Co₂Si in Fm-3m, no. 225; DFT-HSE06 (remark: doubtful: it includes the strain energy of another functional's geometry); formation energy: 0.20 eV/atom; vs lab value: Co2Si (Pnma): formation enthalpy -117.2 kJ/mol, or -0.4049 eV/atom (298 K)
C₁₄H₄Se₁₂ in P2₁, no. 4; rVV10; formation energy: 0.46 eV/atom
Y₃Ga₅O₁₂ garnet; DFT-PBE; formation energy: -2.53 eV/atom
CoO₂ in C2/m, no. 12; r2SCAN+U+rVV10; formation energy: -0.81 eV/atom
LaMnPN in P4/nmm, no. 129; DFT-r2SCAN; formation energy: -1.24 eV/atom
CoRhZrTe6 in Pm, no spin; r2SCAN+rVV10; formation energy: -0.53 eV/atom
YMg₅Ag₂ in Immm, no. 71; DFT-r2SCAN; formation energy: -0.15 eV/atom
Ba₂CaMgCd₂Sb₂As₂ in Cm, no. 8; DFT-r2SCAN; formation energy: -0.96 eV/atom